{"compound": "NaH₃Se₂O₆ (sodium trihydrogen selenite)", "space_group": "P2₁/c, No. 14", "method": "SCAN", "a [Å]": 5.777, "lattice constant b [Å]": 4.785, "unit-cell parameter c [Å]": 11.556, "∠(a, c) [deg]": 118.42}
{"compound": "BaIn₂La₂O₇", "space_group": "P4₂/mnm, No. 136", "system": "(001) surface, Ba₂O₂ termination above O and, on the other side, O termination above 2 In", "method": "DFT (r2SCAN)", "average surface energy [J/m^2]": 0.97, "lowest empty surface level below the bottom of the conduction band [eV]": 1.11, "average of the principal surface stresses (mean of both faces, tension positive) [N/m]": 1.0}
{"compound": "CeHf₃O₈", "space_group": "P1, No. 1", "system": "electrons as charge carriers", "method": "HSE06 with spin–orbit coupling", "remark": "The electrons are so heavy that they may hop rather than move in bands, which the calculation assumes", "S at carrier concentration 1e+18 cm⁻³ and T = 300 K [μV K⁻¹]": -827, "S at carrier concentration 1e+19 cm⁻³ and T = 300 K [μV K⁻¹]": -628, "S at carrier concentration 1e+20 cm⁻³ and T = 300 K [μV K⁻¹]": -430, "S at carrier concentration 1e+21 cm⁻³ and T = 300 K [μV K⁻¹]": -231}
{"compound": "Ti2MoC2N", "space_group": "P63/mmc", "system": "(10-10) surface", "method": "DFT (r2SCAN)", "workfunction [eV]": 3.70}